First-principles data

As on Ge's site in Sr2GeO4 (Fddd) was studied in r2SCAN with HSE06 band edges, where its zero phonon line (hole capture at charge -1) equals 3.96 eV, its relaxation energy (hole capture at charge -1) equals 1.38 eV, its mean phonon energy (hole capture at charge -1) equals 56 meV, its lower bound on the Huang Rhys factor (hole capture at charge -1) equals 24.6, its classical barrier to nonradiative capture (hole capture at charge -1) equals 1.21 eV and its emission peak if radiative (hole capture at charge -1) equals 2.58 eV. Fe on In's site in InAlAs2 (R3m) was studied in r2SCAN+rVV10 with HSE06 band edges, where its zero phonon line (hole capture at charge -1) equals 0.82 eV, its relaxation energy (hole capture at charge -1) equals 0.07 eV, its emission peak if radiative (hole capture at charge -1) equals 0.75 eV and its emission width at 300 K (hole capture at charge -1) equals 0.14 eV. The Ru interstitial in B-Ta2O5 (C2/c) was studied in HSE06 (remark: further charges may be stable), where its zero phonon line (electron capture at charge +3) equals 2.57 eV, its relaxation energy (electron capture at charge +3) equals 0.85 eV, its mean phonon energy (electron capture at charge +3) equals 68 meV, its lower bound on the Huang Rhys factor (electron capture at charge +3) equals 12.5, its classical barrier to nonradiative capture (electron capture at charge +3) equals 0.87 eV and its emission peak if radiative (electron capture at charge +3) equals 1.72 eV. Within r2SCAN+rVV10 with HSE06 band edges, a Mo-on-Se antisite defect in 2H-MoSe2 is found to have a zero phonon line (electron capture at charge +1) of 1.09 eV, a relaxation energy (electron capture at charge +1) of 0.08 eV, an emission peak if radiative (electron capture at charge +1) of 1.01 eV and an emission width at 300 K (electron capture at charge +1) of 0.15 eV. Mn substituting for Cu in CaCuSF (P4/nmm) was studied in r2SCAN with HSE06 band edges, where its zero phonon line (hole capture at charge 0) equals 2.29 eV, its relaxation energy (hole capture at charge 0) equals 0.59 eV, its mean phonon energy (hole capture at charge 0) equals 29 meV, its lower bound on the Huang Rhys factor (hole capture at charge 0) equals 20.4 and its emission peak if radiative (hole capture at charge 0) equals 1.70 eV. Within r2SCAN with HSE06 band edges, Ni substituting for Mg in Mg3Al14O24 (Cm) (2a (0.17, 0, 0.42)) (remark: further charges may be stable) is found to have a zero phonon line (electron capture at charge +1) of 4.56 eV, a relaxation energy (electron capture at charge +1) of 1.06 eV, a mean phonon energy (electron capture at charge +1) of 89 meV, a lower bound on the Huang Rhys factor (electron capture at charge +1) of 11.9, a classical barrier to nonradiative capture (electron capture at charge +1) of 2.91 eV and an emission peak if radiative (electron capture at charge +1) of 3.51 eV. Within r2SCAN+rVV10 with HSE06 band edges, the Cd vacancy in CdIn4P4Se (R3m) (remark: further charges may be stable) is found to have a zero phonon line (electron capture at charge -1) of 0.58 eV, a relaxation energy (electron capture at charge -1) of 0.40 eV, a mean phonon energy (electron capture at charge -1) of 16 meV, a lower bound on the Huang Rhys factor (electron capture at charge -1) of 25.7 and a classical barrier to nonradiative capture (electron capture at charge -1) of 0.02 eV. Li on Zr's site in ZrO2 (P42/nmc) was studied in r2SCAN with HSE06 band edges, where its zero phonon line (electron capture at charge +2) equals 4.15 eV.